Simulation summary

CsRbHfI₆ (#216) by PBEsol => conventional cell volume (Z = 4) 1511 Å³
K₂PdS₂ (#36) by PET-OMat-S (machine-learned potential) => volume of the conventional unit cell (20 atoms) 511.8 Å³, volume per atom 25.59 Å³
AlOF (#59) by r2SCAN+D4 => cell volume V 58.80 Å³, number of formula units Z 2
Cs₂AgYF₆ (#225) by LDA => unit-cell volume (40 atoms) 722.5 Å³
Cs₆O (#139) by r²SCAN => volume of the unit cell 1132 Å³, number of atoms in the cell 14
Bi₁₁Te₁₀Se₄Cl₆ (#166) by r2SCAN+rVV10 => cell volume V (hexagonal axes) 3029 Å³, number of formula units Z 3
MgZnSeTe (Pmm2) by PBEsol+U => cell volume 108.3 Å³, number of formula units Z 1
W (#229) by r²SCAN => unit-cell volume 31.81 Å³, number of atoms in the cell 2
MnFe6Co (Amm2) by PBEsol => cell volume (Z = 2) 173.3 Å³
LiCuCdSiSe₂S₂ (#5) by r2SCAN+rVV10 => unit-cell volume (16 atoms) 341.1 Å³
BaPd₂Cu₃ (#191) by r²SCAN => cell volume V (Z = 1) 105.9 Å³, volume per atom 17.65 Å³
NaLiO (#64) by r2SCAN+U => unit-cell volume 281.0 Å³, number of atoms in the cell 24, volume per atom 11.71 Å³
FeRuAl₂ (#139) by r²SCAN => unit-cell volume 205.1 Å³, number of atoms in the cell 16
MgCdHgTe3 (P3m1) by PBEsol => cell volume V (Z = 1) 204.9 Å³
Ti₃Pd₃GeSi₂ (#189) by PET-OMat-S (machine-learned potential) => cell volume V 138.3 Å³, number of formula units Z 1
LiBeBN₂ (#113) by PBE => cell volume V (Z = 2) 90.10 Å³
Ba2NiTeO6 (R-3m) by r²SCAN => cell volume (hexagonal axes, 60 atoms) 836.4 Å³, volume per atom 13.94 Å³
MgScRhPt (#111) by r²SCAN => cell volume V 256.4 Å³, number of atoms in the cell 16
Ba2CuAuAs2 (C2/m) by PBEsol => volume of the conventional unit cell 615.9 Å³, number of atoms in the cell 24
LaO (#164) by r2SCAN+rVV10 => conventional cell volume 93.28 Å³, number of atoms in the cell 4
Nb₂CoSb (#11) by r²SCAN => volume of the unit cell (8 atoms) 141.0 Å³
Al₃C (#166) by r2SCAN+rVV10 => cell volume (hexagonal axes, Z = 3) 159.6 Å³
MoTi3C2Si2 (Pmm2) by SOGGA => unit-cell volume (Z = 1) 104.7 Å³
ordered Hg₀.₅Cd₀.₅S (#186) by PET-OMat-S+D3(BJ) (machine-learned potential) => volume of the conventional unit cell (8 atoms) 204.6 Å³
Li₂BaI₄ (#111) by PBEsol => volume of the unit cell (Z = 1) 309.9 Å³
EuBi₂Nb₂O₉ (#36) by PBE+U => unit cell volume (Z = 4) 813.1 Å³, volume per atom 14.52 Å³
AgGaS₂ (#33) by HSE06 => unit-cell volume (Z = 4) 349.6 Å³, volume per atom 21.85 Å³
Ti₄VPd₃ (#123) by r²SCAN => conventional cell volume 122.7 Å³, number of formula units Z 1, volume per atom 15.33 Å³
Zn₃S₂Se (#119) by Stillinger-Weber (force field) => volume of the unit cell (12 atoms) 250.8 Å³, volume per atom 20.90 Å³
TaAs₂ (#12) by PBEsol => volume of the unit cell 212.4 Å³, number of formula units Z 4
Sn₇Si₄C₃ (#160) by PBEsol => conventional cell volume (hexagonal axes) 893.0 Å³, number of formula units Z 3
MgCu₂Zn (#123) by r²SCAN => conventional cell volume 55.04 Å³, number of formula units Z 1